Simulation summary

cadmium diarsenide (I4_122, no. 98) by r2SCAN+D4 → nuclear quadrupole resonance frequency of arsenic-75 62.5 MHz